First-principles data

Q: What does r²SCAN+rVV10 give for GaC [P6/mmm, No. 191]?
A: The cell volume V (4 atoms) is 54.20 Å³.

Q: What does PBEsol give for Ga3AlN4 [Pm, No. 6]?
A: The cell volume V is 89.17 Å³, the number of atoms in the cell is 8 and the volume per atom is 11.15 Å³.

Q: What does PBEsol give for Mn4FeGe [Cmmm, No. 65] (remark: doubtful)?
A: The cell volume V (Z = 2) is 132.7 Å³.

Q: What does PBEsol give for Fe5Mn2Ni5 [C2/m, No. 12] (remark: doubtful)?
A: The cell volume V is 255.4 Å³ and the number of formula units Z is 2.

Q: What does rev-vdW-DF2 give for CsMoO3 [P4mm]?
A: The cell volume V (5 atoms) is 86.60 Å³.

Task: estimate the HSE06+D3 result for Tl3OBr [P6_3/mmc, No. 194].
Answer: cell volume V 259.7 Å³ and number of formula units Z 2

Q: What does r2SCAN give for Li3SmDy2Se6 [C2/m, No. 12]?
A: The cell volume V (Z = 2) is 563.0 Å³.

Q: What does r²SCAN+rVV10 give for PaOAt3 [C2/m, No. 12]?
A: The cell volume V (20 atoms) is 731.4 Å³.

Task: estimate the r2SCAN result for La2RhNi2 [Immm, No. 71].
Answer: cell volume V 195.4 Å³ and number of formula units Z 2

Q: What does r2SCAN give for CaPuF6 [Amm2, No. 38]?
A: The cell volume V (Z = 2) is 200.5 Å³.

Q: What does HSE06 give for Cd2STe [I4_1/amd, No. 141]?
A: The cell volume V is 387.8 Å³, the number of formula units Z is 4 and the volume per atom is 24.23 Å³.

Task: estimate the HSE06 result for Al3BP4 [R3m, No. 160].
Answer: cell volume V (hexagonal axes, 24 atoms) 439.3 Å³ and volume per atom 18.31 Å³

Task: estimate the PET-MAD-S 1.6 (machine-learned potential) result for Pd3PtGe2Si2 [Pm].
Answer: cell volume V 124.5 Å³ and number of atoms in the cell 8

Task: estimate the r2SCAN result for TiSnPt2S8 [C2/m, No. 12].
Answer: cell volume V 505.6 Å³ and number of atoms in the cell 24

Q: What does r2SCAN give for MgMo2N3 [P6_3/mmc, No. 194]?
A: The cell volume V (12 atoms) is 119.3 Å³ and the volume per atom is 9.940 Å³.

Task: estimate the MACE-MPA-0 (machine-learned potential) result for PdNiIn2Bi [P3m1, No. 156].
Answer: cell volume V (Z = 1) 105.0 Å³ and volume per atom 21.00 Å³

Q: What does r2SCAN give for La2RuPd [Fm-3m, No. 225]?
A: The cell volume V is 374.5 Å³ and the number of atoms in the cell is 16.

Q: What does TPSS give for Zn4TeSe2O [P-42m, No. 111]?
A: The cell volume V (8 atoms) is 170.1 Å³.

Task: estimate the PBE result for GeHf2O6 [C222, No. 21].
Answer: cell volume V 403.4 Å³, number of atoms in the cell 18 and volume per atom 22.41 Å³

Q: What does r2SCAN give for Ba2AcSbO6 [C2/m, No. 12]?
A: The cell volume V (Z = 2) is 335.4 Å³ and the volume per atom is 16.77 Å³.

Task: estimate the r2SCAN result for Ti6TaIn3 [P2_1/m, No. 11].
Answer: cell volume V (Z = 2) 369.8 Å³ and volume per atom 18.49 Å³

Task: estimate the HSE06 result for Pb3SiO [Pm-3m, No. 221].
Answer: cell volume V (5 atoms) 120.9 Å³

Q: What does r2SCAN give for HfIr4Zn2Sn [P4/mmm, No. 123]?
A: The cell volume V is 122.6 Å³, the number of atoms in the cell is 8 and the volume per atom is 15.32 Å³.

Task: estimate the r2SCAN result for PrNi5B2 [Immm, No. 71].
Answer: cell volume V 184.6 Å³, number of atoms in the cell 16 and volume per atom 11.54 Å³